{"formula": "SrLaZnRuO6", "sg": "Pc", "case": "at 600 K", "xc": "r²SCAN", "lattice thermal conductivity along the a axis [W/m-K]": 1.9, "κL along b [W/m-K]": 1.6, "phonon thermal conductivity parallel to c [W/m-K]": 2.0}